rMS-RPBEl gives Ba2SrNa (space group F-43m) an average volume per atom of 60 Å3/atom. PBEsol predicts that Pb3SnSe2Te2 (space group P4/mmm) (+1.5% uniaxial strain along [110], other dimensions held) has a total energy per atom referenced to zero strain of 2.668 meV/atom and a σ (uniaxial, tension positive) of 1.839 GPa. AMSET (on r2SCAN's bands) gives Mg2Cd3TeS4 (space group I-4m2, No. 119) (light: lamp, lifetime: 1, gap: HSE06, bands: semilocal, shift: 0.13) (remark: with an input set by hand) an electron mobility in the cell of 191.0 cm² V⁻¹ s⁻¹ and a μh in the photovoltaic cell of 23.4 cm² V⁻¹ s⁻¹. r2SCAN with HSE06 band edges gives a vacancy on the oxygen sublattice in Lu3B5O12 (space group Pmna, No. 53) (site multiplicity 4, Wyckoff letter h, frac. coords 0 0.24 0.07) (remark: further charges may be stable) a 300 K emission peak width (FWHM) for capture of a VBM hole by the 0 charge state of 0.91 eV. B1WC gives CaCdAsH (space group P63mc) an average volume per atom of 20 Å3/atom. r2SCAN shifted to the HSE06 gap gives RbGd(SO4)2 (space group P2/c, No. 13) a direct absorption edge (α = 1 μm⁻¹) of 7.59 eV, a calculated optical absorption onset relative to Eg of 0.03 eV, a direct absorption edge (α = 10 μm⁻¹) of 9.35 eV, a coefficient of direct absorption for 589 nm light of 0.00 per μm and a photovoltaic efficiency limit of a 0.5 μm film from direct optical transitions of 0.0 %. r2SCAN predicts that Ca4TiSn3Si4O20 (space group P-1, No. 2) has a Ti 3d orbital occupancy per atom of 1.9, a band center ε_3d − E_VBM of occupied Ti states of -2.94 eV, a Sn 5s orbital occupancy per atom of 0.6, a band center ε_5s − E_VBM of occupied Sn states of -6.69 eV, a Sn 5p orbital occupancy per atom of 0.9 and a band center ε_5p − E_VBM of occupied Sn states of -4.09 eV. r2SCAN predicts that Zr5TiIn4 (space group P4/mmm, No. 123) has a ρ × λ (worst axis) of 33.9 ×10⁻¹⁶ Ω m². r2SCAN+U+rVV10 gives RbCu2HfCl8 (space group P-1) an average spin moment per Cu atom including induced moments of 0.50 μB. r2SCAN predicts that Au6Zn (space group P4/mmm, No. 123) has a density of states at the Fermi level with spin-orbit coupling of 0.27 per eV per atom. r2SCAN gives amorphous Nb0.8Er0.2O2.3 on GaN (remark: a learned potential made the glass) an insulator mass density ρ of 4.31 g/cc and an insulator ε∞ of 3.59. r2SCAN+SOC predicts that VFe2Pd (space group P4/mmm, No. 123) has a m_orb(V) for M ∥ c of -0.017 μB, a m_orb(Pd) for M ∥ c of 0.009 μB and a μ_orb of V (spins ∥ a) of -0.020 μB.